compound, space group, method, result
ScBr3, "R-3c, no. 167", G0W0 from r²SCAN (with r²SCAN's spin-orbit coupling added), calculated least direct gap by G0W0 with spin-orbit coupling 4.58 eV; calculated excess of the least direct gap over the band gap by G0W0 with spin-orbit coupling 0.00 eV
HfNb2Mo(210) surface, "Fm-3m, no. 225", r2SCAN, surface energy 2.27 J/m2
Rb4PbBr6, R-3c, r²SCAN+rVV10, rms displacement along one axis at 0 K (Rb) 0.059 Å; rms displacement along one axis at 0 K (Pb) 0.040 Å; rms displacement along one axis at 0 K (Br) 0.057 Å
SbBO3, "C2/c, no. 15", r²SCAN+rVV10, electron density of states mass 5.8 m_e; effective density of conduction states at 300 K 3.5e+20 per cm³; distance to the next conduction band 0.10 eV; hole mass 4.6 m_e; hole density of states mass 13 m_e; effective density of valence states at 300 K 1.2e+21 per cm³